First-principles data

Formula  Symmetry  Method  Remark  Result
Ba4Zr3O10  I4/mmm  DFT-PBEsol  -  volume of the unit cell 526.8 Å³; number of atoms in the cell 34; volume per atom 15.49 Å³
tungsten ruthenium nitride WRu3N4  #164  PET-MAD-S 1.6 (machine-learned potential)  -  volume of the unit cell 81.73 Å³; number of atoms in the cell 8
D022 VNi3  -  HSEsol  -  volume of the unit cell (8 atoms) 83.65 Å³
ordered MgS0.8Te0.2  #160  DFT-HSE06  -  volume of the unit cell (hexagonal axes, 30 atoms) 739.1 Å³
In2P2SnO8  #147  BEEF-vdW  -  volume of the unit cell (Z = 1) 226.3 Å³
SrCa2UN4  Fmm2  DFT-r2SCAN  -  volume of the unit cell (Z = 4) 502.7 Å³; volume per atom 15.71 Å³
Ga2Al2B3As7  #119  PET-OMAD-S (machine-learned potential)  -  volume of the unit cell (Z = 2) 519.5 Å³
Ba2Bi2O7  Imma  DFT-r2SCAN  -  volume of the unit cell 722.9 Å³; number of formula units Z 4
BaRh4Se8  C2/m  DFT-r2SCAN  -  volume of the unit cell 551.5 Å³; number of atoms in the cell 26
filled skutterudite LaFe4Sb12  -  DFT-r2SCAN  -  volume of the unit cell 772.1 Å³; number of atoms in the cell 34
Cu2Ga2SeSTe2  #5  SevenNet-l3i5 (machine-learned potential)  -  volume of the unit cell 390.0 Å³; number of atoms in the cell 16
LaZrTa5W3  P4/nmm  DFT-r2SCAN  -  volume of the unit cell 390.0 Å³; number of atoms in the cell 20
Sc-Co-Ru-Sn compound Sc4Co2RuSn  #166  DFT-r2SCAN  -  volume of the unit cell (hexagonal axes, Z = 3) 427.4 Å³
PNTe  #1  r2SCAN+rVV10  -  volume of the unit cell 1480 Å³; number of atoms in the cell 75
Ca2WSeO8  #82  DFT-PBE  -  volume of the unit cell 318.3 Å³; number of atoms in the cell 24; volume per atom 13.26 Å³
strontium tin niobium oxide SrSnNb2O8  #12  SevenNet-0 (machine-learned potential)  -  volume of the unit cell 416.0 Å³; number of atoms in the cell 24
Hf2Sn3S4Se6  P3m1  r2SCAN+rVV10  -  volume of the unit cell 369.5 Å³; number of atoms in the cell 15
tin niobium oxide SnNb2O6  #15  vdW-DF3-opt2  -  volume of the unit cell 469.1 Å³; number of atoms in the cell 36; volume per atom 13.03 Å³
beta-Sn3N4  -  DFT-PBE  -  volume of the unit cell 240.2 Å³; number of formula units Z 2
cubic ZrO2  -  SevenNet-l3i5 (machine-learned potential)  -  volume of the unit cell 136.5 Å³; number of formula units Z 4
Sc-Mn-Al-Bi compound Sc2MnAlBi  #63  r2SCAN+rVV10  -  volume of the unit cell 826.0 Å³; number of atoms in the cell 40
Hf2CBr2  #164  r2SCAN+D4  -  volume of the unit cell 98.60 Å³; number of formula units Z 1
cesium hafnium nitride CsHf15N18  #189  r2SCAN+rVV10  -  volume of the unit cell (34 atoms) 481.8 Å³
Na2HOCl  #11  OFR2  -  volume of the unit cell 146.0 Å³; number of formula units Z 2; volume per atom 14.60 Å³
SbVO4  #125  DFT-PBEsol  -  volume of the unit cell 139.4 Å³; number of atoms in the cell 12
SnGe3Te4  #65  DFT-PBEsol  -  volume of the unit cell 431.1 Å³; number of formula units Z 2
gadolinium rhodium phosphide GdRhP  #109  DFT-HSE06  -  volume of the unit cell 224.5 Å³; number of formula units Z 4; volume per atom 18.71 Å³
Cs2TcBr4Cl2  #12  r2SCAN+rVV10  -  volume of the unit cell (18 atoms) 572.9 Å³
FeNi2Bi  I4/mmm  r2SCAN+rVV10  -  volume of the unit cell 258.2 Å³; number of atoms in the cell 16
W-Ru-Al compound WRuAl2  #40  SevenNet-l3i5 (machine-learned potential)  doubtful: it relaxed to a cell whose proportions differ from the given one's by over 8%  volume of the unit cell 239.5 Å³; number of formula units Z 4
hexagonal close-packed Nb  -  DFT (LDA)  -  volume of the unit cell 35.29 Å³; number of atoms in the cell 2
Ca-Mg-Cu compound CaMgCu  #189  r2SCAN+D3(BJ)-ATM  -  volume of the unit cell (Z = 3) 200.0 Å³; volume per atom 22.22 Å³